cubic Laves phase Be2Ta by DFT-r2SCAN -> density of states within about 0.2 eV of the Fermi level 0.552 states/eV per atom
Ca2Rh12Ge7 (space group P-6) by DFT-r2SCAN -> states at the Fermi level 0.47 per eV per atom
B2Rh5ZnZr2 (space group P4/mbm, tetragonal) by DFT-r2SCAN -> nearest neighbours (Rh–B) 2.21 Å, nearest neighbours (Zr–B) 2.61 Å, nearest neighbours (Rh–Zn) 2.63 Å
double perovskite MnO6Sr2U by r2SCAN+U -> volume 14.3 Å³ per atom
Sr2Ti3O8 (space group C2/m), Li on Sr's site by r2SCAN with HSE06 band edges -> unpaired electrons (charge +2) 1, unpaired electrons (charge +1) 0.00, unpaired electrons (charge -1) 0.00
4H-CSi, vanadium at the Si position paired with a missing C atom by DFT-HSE06 -> net spin moment (charge +2) 1 μB, net spin moment (charge +1) 2 μB, net spin moment (charge -1) 0 μB, net spin moment (charge -2) 1 μB
Ca4Mn3O10 (space group Pbca, orthorhombic) by r2SCAN+U -> energy above hull 7 meV/atom, density 4.37 g/cm³
AgCa2Pd3Sn4 (space group P-4m2, tetragonal) by DFT-r2SCAN -> plasma frequency 5.23 eV, rms Fermi velocity 7.25 ×10⁵ m/s, resistivity times mean free path 13.4 ×10⁻¹⁶ Ω m², lowest plasma frequency 4.11 eV, highest plasma frequency 5.71 eV, resistivity times mean free path along best axis 11.0 ×10⁻¹⁶ Ω m²
MgMnS4Ti (space group Imma, orthorhombic) by DFT-r2SCAN -> site moments (Mn) 4.16 μB, site moments (Ti) 0.34 μB
AsNbO4 (space group P-1, triclinic), sheet, 2 layers by SevenNet-0+D3(BJ) (machine-learned potential) -> cleavage energy 0.40 J/m²
tetragonal WSi2 (space group I4/mmm), holes by r2SCAN with spin–orbit coupling (remark: The undoped crystal's own electrons and holes change the coefficient by 10 μV/K or more up to 10²⁰ per cm³ at 300 K, up to 10²¹ at 600 K and up to 10²¹ at 900 K, and the second set's often at heavier doping and lower temperature too. Those values, of which some even have their sign reversed, hang on the overlap, and on giving electrons and holes the same relaxation time. HSE06 gives these bands no gap) -> Seebeck coefficient at 300 K (doping 1e+18 per cm³) -1 μV/K, Seebeck coefficient at 300 K (doping 1e+19 per cm³) -1 μV/K, Seebeck coefficient at 300 K (doping 1e+20 per cm³) -1 μV/K, Seebeck coefficient at 300 K (doping 1e+21 per cm³) 2 μV/K
Cl6KNa2Sb (space group R3, rhombohedral) by DFT-PBEsol -> lattice constant a 7.151 Å, lattice constant c 19.05 Å
ScZnAlO4 (space group R3m), +2.4% uniaxial strain along [0001], other dimensions held by HSE06+BSE -> binding energy of the lowest direct exciton 0.479 eV, energy of the lowest bright exciton 4.380 eV, refractive index at 589 nm with excitons 2.011
h-BN (space group P6_3/mmc, hexagonal), nearest-neighbor B_N–Mg_B pair by DFT-HSE06 (remark: B_N(+1) may not be converged) -> binding energy (positive if they attract) (B_N(+1) + Mg_B(+1) → B_N–Mg_B(+2)) 6.50 eV
GeMoO4 (space group C2/m, monoclinic), (20-1)-oriented surface by DFT-r2SCAN -> work function 5.29 eV
In3Rh4Y (space group R-3m, rhombohedral) by DFT-r2SCAN -> electrons per atom (filled shells, In 5p) 2.0, band centre from the Fermi level (filled shells, In 5p) -3.78 eV